With a learned potential, harmonic, on a structure that the potential relaxed and DFT didn't, we obtain for orthorhombic CaSr$_{2}$ (Pnma) (element: Sr) a lowest zone-center optical phonon frequency (MLIP, imaginary shown as negative) of 32 cm-1, a highest Γ-point phonon frequency without LO-TO splitting (machine-learning potential) of 131 cm-1, a MLIP-predicted frequency of the softest cell-doubling mode (negative for an unstable mode) of 17 cm-1, a wavenumber of the largest imaginary mode from a machine-learned force field (written as negative, 0 if absent) of 0 cm-1, an upper limit of the phonon spectrum predicted by an ML potential of 131 cm-1 and an average vibrational frequency calculated with a machine-learned force field of 84 cm-1.
With a learned potential, harmonic, on a structure that the potential relaxed and DFT didn't, we obtain for orthorhombic AgCsSe$_{3}$Zr (Cmcm) (element: Cs) a lowest zone-center optical phonon frequency (MLIP, imaginary shown as negative) of -75 cm-1, a highest Γ-point phonon frequency without LO-TO splitting (machine-learning potential) of 227 cm-1, a MLIP-predicted frequency of the softest cell-doubling mode (negative for an unstable mode) of -74 cm-1, a wavenumber of the largest imaginary mode from a machine-learned force field (written as negative, 0 if absent) of -75 cm-1 and an upper limit of the phonon spectrum predicted by an ML potential of 243 cm-1.
With a learned potential, harmonic, on a structure that the potential relaxed and DFT didn't, we obtain for monoclinic lithium tungsten oxide (C2/c) a lowest zone-center optical phonon frequency (MLIP, imaginary shown as negative) of 86 cm-1, a highest Γ-point phonon frequency without LO-TO splitting (machine-learning potential) of 927 cm-1, a MLIP-predicted frequency of the softest cell-doubling mode (negative for an unstable mode) of 69 cm-1, an upper limit of the phonon spectrum predicted by an ML potential of 977 cm-1, an average vibrational frequency calculated with a machine-learned force field of 404 cm-1 and a first phononic band gap edge ratio from a machine-learned interatomic potential (upper/lower, 1 when there is no gap) of 1.04.
With a learned potential, harmonic, on a structure that the potential relaxed and DFT didn't, we obtain for cubic O$_{8}$Pb$_{2}$Si$_{3}$ (I$\bar{4}$3m) a lowest zone-center optical phonon frequency (MLIP, imaginary shown as negative) of 48 cm-1, a highest Γ-point phonon frequency without LO-TO splitting (machine-learning potential) of 1209 cm-1, a MLIP-predicted frequency of the softest cell-doubling mode (negative for an unstable mode) of 36 cm-1, a wavenumber of the largest imaginary mode from a machine-learned force field (written as negative, 0 if absent) of 0 cm-1, an upper limit of the phonon spectrum predicted by an ML potential of 1217 cm-1 and an average vibrational frequency calculated with a machine-learned force field of 456 cm-1.
With a learned potential, harmonic, on a structure that the potential relaxed and DFT didn't, we obtain for HfRhSi (P-62m) a lowest zone-center optical phonon frequency (MLIP, imaginary shown as negative) of 85 cm-1, a highest Γ-point phonon frequency without LO-TO splitting (machine-learning potential) of 375 cm-1, a MLIP-predicted frequency of the softest cell-doubling mode (negative for an unstable mode) of 71 cm-1, a wavenumber of the largest imaginary mode from a machine-learned force field (written as negative, 0 if absent) of 0 cm-1, an upper limit of the phonon spectrum predicted by an ML potential of 391 cm-1 and an average vibrational frequency calculated with a machine-learned force field of 207 cm-1.
Calculations on Bi3SnIF (P-3m1) with a learned potential, harmonic, on a structure that the potential relaxed and DFT didn't yield a lowest zone-center optical phonon frequency (MLIP, imaginary shown as negative) of -72 cm-1, a highest Γ-point phonon frequency without LO-TO splitting (machine-learning potential) of 245 cm-1, a MLIP-predicted frequency of the softest cell-doubling mode (negative for an unstable mode) of -93 cm-1, a wavenumber of the largest imaginary mode from a machine-learned force field (written as negative, 0 if absent) of -93 cm-1 and an upper limit of the phonon spectrum predicted by an ML potential of 260 cm-1.
Calculations on NaHg4F5 (Pmn21) with PET-MAD, harmonic (on a structure that the potential relaxed and DFT didn't) yield a lowest zone-center optical phonon frequency (MLIP, imaginary shown as negative) of 15 cm-1, a highest Γ-point phonon frequency without LO-TO splitting (machine-learning potential) of 434 cm-1, a MLIP-predicted frequency of the softest cell-doubling mode (negative for an unstable mode) of -42 cm-1, a wavenumber of the largest imaginary mode from a machine-learned force field (written as negative, 0 if absent) of -42 cm-1 and an upper limit of the phonon spectrum predicted by an ML potential of 434 cm-1.
With a learned potential, harmonic, on a structure that the potential relaxed and DFT didn't, we obtain for Ca2PdPt2Be (C2/m) (element: Be) a lowest zone-center optical phonon frequency (MLIP, imaginary shown as negative) of 86 cm-1, a highest Γ-point phonon frequency without LO-TO splitting (machine-learning potential) of 307 cm-1, a MLIP-predicted frequency of the softest cell-doubling mode (negative for an unstable mode) of 47 cm-1, a wavenumber of the largest imaginary mode from a machine-learned force field (written as negative, 0 if absent) of 0 cm-1, an upper limit of the phonon spectrum predicted by an ML potential of 391 cm-1 and an average vibrational frequency calculated with a machine-learned force field of 176 cm-1.
With PET-MAD, harmonic (on a structure that the potential relaxed and DFT didn't), we obtain for cubic Be$_{2}$CuPd (Fm$\bar{3}$m) (element: Pd) a lowest zone-center optical phonon frequency (MLIP, imaginary shown as negative) of 177 cm-1, a highest Γ-point phonon frequency without LO-TO splitting (machine-learning potential) of 428 cm-1, a MLIP-predicted frequency of the softest cell-doubling mode (negative for an unstable mode) of 107 cm-1, a wavenumber of the largest imaginary mode from a machine-learned force field (written as negative, 0 if absent) of 0 cm-1, an upper limit of the phonon spectrum predicted by an ML potential of 453 cm-1 and an average vibrational frequency calculated with a machine-learned force field of 275 cm-1.
With a learned potential, harmonic, on a structure that the potential relaxed and DFT didn't, we obtain for tetragonal Ag$_{2}$BrGaSe$_{2}$ (I$\bar{4}$m2) (element: Ag) a lowest zone-center optical phonon frequency (MLIP, imaginary shown as negative) of 19 cm-1, a highest Γ-point phonon frequency without LO-TO splitting (machine-learning potential) of 286 cm-1, a MLIP-predicted frequency of the softest cell-doubling mode (negative for an unstable mode) of -6 cm-1 and an upper limit of the phonon spectrum predicted by an ML potential of 295 cm-1.
Calculations on LiRh6B4 (P-6m2) with a learned potential, harmonic, on a structure that the potential relaxed and DFT didn't yield a lowest zone-center optical phonon frequency (MLIP, imaginary shown as negative) of 76 cm-1, a highest Γ-point phonon frequency without LO-TO splitting (machine-learning potential) of 537 cm-1, a MLIP-predicted frequency of the softest cell-doubling mode (negative for an unstable mode) of 36 cm-1, a wavenumber of the largest imaginary mode from a machine-learned force field (written as negative, 0 if absent) of 0 cm-1, an upper limit of the phonon spectrum predicted by an ML potential of 537 cm-1 and an average vibrational frequency calculated with a machine-learned force field of 279 cm-1.
With a learned potential, harmonic, on a structure that the potential relaxed and DFT didn't, we obtain for Cs2GaIBr6 (P-421c) a lowest zone-center optical phonon frequency (MLIP, imaginary shown as negative) of -14 cm-1, a highest Γ-point phonon frequency without LO-TO splitting (machine-learning potential) of 304 cm-1, a MLIP-predicted frequency of the softest cell-doubling mode (negative for an unstable mode) of -13 cm-1, a wavenumber of the largest imaginary mode from a machine-learned force field (written as negative, 0 if absent) of -14 cm-1 and an upper limit of the phonon spectrum predicted by an ML potential of 309 cm-1.
Calculations on trigonal NaP$_{2}$ScSe$_{6}$ (P$\bar{3}$1c) with a learned potential, harmonic, on a structure that the potential relaxed and DFT didn't yield a lowest zone-center optical phonon frequency (MLIP, imaginary shown as negative) of 26 cm-1, a highest Γ-point phonon frequency without LO-TO splitting (machine-learning potential) of 518 cm-1, a MLIP-predicted frequency of the softest cell-doubling mode (negative for an unstable mode) of 18 cm-1, a wavenumber of the largest imaginary mode from a machine-learned force field (written as negative, 0 if absent) of 0 cm-1, an upper limit of the phonon spectrum predicted by an ML potential of 518 cm-1 and an average vibrational frequency calculated with a machine-learned force field of 202 cm-1.
Calculations on tetragonal tantalum monohydride (P4/nmm) (element: H) with PET-OMat, harmonic (on a structure that the potential relaxed and DFT didn't) yield a lowest zone-center optical phonon frequency (MLIP, imaginary shown as negative) of 141 cm-1, a highest Γ-point phonon frequency without LO-TO splitting (machine-learning potential) of 1255 cm-1, a MLIP-predicted frequency of the softest cell-doubling mode (negative for an unstable mode) of 78 cm-1, a wavenumber of the largest imaginary mode from a machine-learned force field (written as negative, 0 if absent) of 0 cm-1, an upper limit of the phonon spectrum predicted by an ML potential of 1280 cm-1 and an average vibrational frequency calculated with a machine-learned force field of 658 cm-1.
With a learned potential, harmonic, on a structure that the potential relaxed and DFT didn't, we obtain for monoclinic CoRuSb$_{2}$ (P2$_{1}$/c) (element: Sb) a lowest zone-center optical phonon frequency (MLIP, imaginary shown as negative) of 66 cm-1, a highest Γ-point phonon frequency without LO-TO splitting (machine-learning potential) of 269 cm-1, a MLIP-predicted frequency of the softest cell-doubling mode (negative for an unstable mode) of 56 cm-1, a wavenumber of the largest imaginary mode from a machine-learned force field (written as negative, 0 if absent) of 0 cm-1, an upper limit of the phonon spectrum predicted by an ML potential of 269 cm-1 and an average vibrational frequency calculated with a machine-learned force field of 170 cm-1.
Calculations on orthorhombic IrSnZr (Pnma) (element: Sn) with a learned potential, harmonic, on a structure that the potential relaxed and DFT didn't yield a lowest zone-center optical phonon frequency (MLIP, imaginary shown as negative) of 53 cm-1, a highest Γ-point phonon frequency without LO-TO splitting (machine-learning potential) of 216 cm-1, a MLIP-predicted frequency of the softest cell-doubling mode (negative for an unstable mode) of 27 cm-1, a wavenumber of the largest imaginary mode from a machine-learned force field (written as negative, 0 if absent) of 0 cm-1, an upper limit of the phonon spectrum predicted by an ML potential of 223 cm-1 and an average vibrational frequency calculated with a machine-learned force field of 138 cm-1.
Calculations on tetragonal RbTl$_{7}$ (P4/mmm) (element: Rb) with PET-MAD, harmonic (on a structure that the potential relaxed and DFT didn't) yield a lowest zone-center optical phonon frequency (MLIP, imaginary shown as negative) of -6 cm-1, a highest Γ-point phonon frequency without LO-TO splitting (machine-learning potential) of 91 cm-1, a MLIP-predicted frequency of the softest cell-doubling mode (negative for an unstable mode) of 5 cm-1, a wavenumber of the largest imaginary mode from a machine-learned force field (written as negative, 0 if absent) of -6 cm-1 and an upper limit of the phonon spectrum predicted by an ML potential of 99 cm-1.
Calculations on rhombohedral KO$_{3}$Pb$_{2}$Rb (R32) with a learned potential, harmonic, on a structure that the potential relaxed and DFT didn't yield a lowest zone-center optical phonon frequency (MLIP, imaginary shown as negative) of 50 cm-1, a highest Γ-point phonon frequency without LO-TO splitting (machine-learning potential) of 628 cm-1, a MLIP-predicted frequency of the softest cell-doubling mode (negative for an unstable mode) of 12 cm-1, a wavenumber of the largest imaginary mode from a machine-learned force field (written as negative, 0 if absent) of 0 cm-1, an upper limit of the phonon spectrum predicted by an ML potential of 665 cm-1 and an average vibrational frequency calculated with a machine-learned force field of 193 cm-1.
Calculations on BaSrHf2O6 (I-42m) with a learned potential, harmonic, on a structure that the potential relaxed and DFT didn't yield a lowest zone-center optical phonon frequency (MLIP, imaginary shown as negative) of -36 cm-1, a highest Γ-point phonon frequency without LO-TO splitting (machine-learning potential) of 832 cm-1, a MLIP-predicted frequency of the softest cell-doubling mode (negative for an unstable mode) of 37 cm-1, a wavenumber of the largest imaginary mode from a machine-learned force field (written as negative, 0 if absent) of -36 cm-1 and an upper limit of the phonon spectrum predicted by an ML potential of 832 cm-1.
With a learned potential, harmonic, on a structure that the potential relaxed and DFT didn't, we obtain for tetragonal H$_{4}$NiTi$_{3}$ (P4/mmm) (element: H) a lowest zone-center optical phonon frequency (MLIP, imaginary shown as negative) of 142 cm-1, a highest Γ-point phonon frequency without LO-TO splitting (machine-learning potential) of 1392 cm-1, a MLIP-predicted frequency of the softest cell-doubling mode (negative for an unstable mode) of -40 cm-1, a wavenumber of the largest imaginary mode from a machine-learned force field (written as negative, 0 if absent) of -51 cm-1 and an upper limit of the phonon spectrum predicted by an ML potential of 1417 cm-1.
With a learned potential, harmonic, on a structure that the potential relaxed and DFT didn't, we obtain for cadmium tin phosphide chalcopyrite a lowest zone-center optical phonon frequency (MLIP, imaginary shown as negative) of 58 cm-1, a highest Γ-point phonon frequency without LO-TO splitting (machine-learning potential) of 360 cm-1, a MLIP-predicted frequency of the softest cell-doubling mode (negative for an unstable mode) of 49 cm-1, a wavenumber of the largest imaginary mode from a machine-learned force field (written as negative, 0 if absent) of 0 cm-1, an upper limit of the phonon spectrum predicted by an ML potential of 370 cm-1 and an average vibrational frequency calculated with a machine-learned force field of 207 cm-1.
Calculations on cubic Ba$_{3}$Ge$_{13}$Zn$_{4}$ (Fd$\bar{3}$m) (element: Ba) with a learned potential, harmonic, on a structure that the potential relaxed and DFT didn't yield a lowest zone-center optical phonon frequency (MLIP, imaginary shown as negative) of -55 cm-1, a highest Γ-point phonon frequency without LO-TO splitting (machine-learning potential) of 271 cm-1, a MLIP-predicted frequency of the softest cell-doubling mode (negative for an unstable mode) of -54 cm-1, a wavenumber of the largest imaginary mode from a machine-learned force field (written as negative, 0 if absent) of -55 cm-1 and an upper limit of the phonon spectrum predicted by an ML potential of 271 cm-1.
Calculations on triclinic Al$_{7}$Mg$_{5}$N$_{18}$ScSi$_{5}$ (P1) with a learned potential, harmonic, on a structure that the potential relaxed and DFT didn't yield a lowest zone-center optical phonon frequency (MLIP, imaginary shown as negative) of 127 cm-1, a highest Γ-point phonon frequency without LO-TO splitting (machine-learning potential) of 1029 cm-1, a MLIP-predicted frequency of the softest cell-doubling mode (negative for an unstable mode) of 66 cm-1, a wavenumber of the largest imaginary mode from a machine-learned force field (written as negative, 0 if absent) of 0 cm-1, an upper limit of the phonon spectrum predicted by an ML potential of 1084 cm-1 and an average vibrational frequency calculated with a machine-learned force field of 526 cm-1.
With a learned potential, harmonic, on a structure that the potential relaxed and DFT didn't, we obtain for monoclinic lithium fluoroborate (P2$_{1}$) a lowest zone-center optical phonon frequency (MLIP, imaginary shown as negative) of 57 cm-1, a highest Γ-point phonon frequency without LO-TO splitting (machine-learning potential) of 1184 cm-1, a MLIP-predicted frequency of the softest cell-doubling mode (negative for an unstable mode) of 35 cm-1, a wavenumber of the largest imaginary mode from a machine-learned force field (written as negative, 0 if absent) of 0 cm-1, an upper limit of the phonon spectrum predicted by an ML potential of 1216 cm-1 and an average vibrational frequency calculated with a machine-learned force field of 456 cm-1.